Formula, Space group, Functional, Unit cell volume (Z = 2) [Å³]
AgGaP2Se6, P-31c, rev-vdW-DF2, 472.4